Simulation summary

formula	space group	system	theory	result
orthorhombic W-Pd compound WPd2	Immm	-	PBEsol	bulk modulus B 271 GPa
monoclinic indium vanadium oxide (In2V2O7)	Cm	(110) surface plane, O termination above V, from the bulk band edges	r2SCAN+U	surface EA 4.52 eV
hexagonal U-Ag-Sn compound UAgSn	P63/mmc	-	WC	magnetization M 0.91 μB/atom
single-layer MoSe2 on a Cr(110) electrode	-	-	r2SCAN+rVV10	work per unit area to rigidly separate the interface 1.631 J m⁻²; out-of-plane spacing between the 2D layer and the electrode 2.296 Å; contact work function 5.120 eV; E_vac(with sheet) − E_vac(without sheet) -0.600 eV
hexagonal MoTe2(0001) covered by cubic LaRu2(111)	-	-	r2SCAN+rVV10	minimum interfacial distance 2.76 Å; interface dipole potential -1.41 eV
orthorhombic calcium vanadium oxide (CaV2O5)	Pmmn	-	r2SCAN+U	electron density-of-states effective mass 11 m₀; effective conduction band density of states (300 K) 9.2e+20 cm^-3; energy of the next same-spin conduction band above the lowest conduction band 0.00 eV; effective mass (holes) 6.8 m₀; hole DOS effective mass 17 m₀; effective valence band density of states (300 K) 1.7e+21 cm^-3
monoclinic rubidium vanadium sulfide (RbV5S8)	Cm	-	r2SCAN	Pugh's ratio B/G 1.54; speed of sound (longitudinal) 5.65 km s⁻¹; transverse acoustic velocity 3.33 km s⁻¹; mean acoustic wave velocity 3.69 km s⁻¹; TD 414 K; minimum lattice contribution to the thermal conductivity 0.98 W/mK
orthorhombic SrLaAgTeS2	Cmcm	-	r2SCAN+rVV10	mean Bader atomic volume of silver 20.7 Å³; mean Bader atomic volume of strontium 20.6 Å³; mean Bader atomic volume of lanthanum 21.7 Å³; mean Bader atomic volume of tellurium 41.7 Å³; mean Bader atomic volume of sulfur 33.9 Å³